Computed values

monoclinic Be(IO3)2 in C2/c by HSE -> theoretical E_gap 5.0 eV
orthorhombic La5Ga2Sn2 in Cmce by r²SCAN -> theoretical E_gap 0.0 eV
VCrNi6 in Pmm2 by r²SCAN -> theoretical E_gap 0.0 eV
rhombohedral Na2V3Br8 in R-3m by r2SCAN+U+rVV10 -> theoretical E_gap 3.0 eV
monoclinic PSe3Cl in P21 by HSE -> theoretical E_gap 2.6 eV
orthorhombic Ba2SrZnS4 in Cmmm by RS-DDH -> theoretical E_gap 2.5 eV
BaSi0.5Ge0.5O3 in P212121, random alloy by HSE -> theoretical E_gap 5.8 eV
monoclinic Rb3ThPu2S6 in C2/m by HSE -> theoretical E_gap 0.3 eV
orthorhombic scandium orthotantalate in Cmmm by HSE -> theoretical E_gap 4.2 eV
orthorhombic InSbS3 in Cmc21 by HISS -> theoretical E_gap 1.3 eV
rhombohedral Ti3Mo3PtAl in R3 by GGA-PBEsol -> theoretical E_gap 0.0 eV
trigonal Mg2In2S5 in P-3m1 by optB86b-vdW -> theoretical E_gap 1.1 eV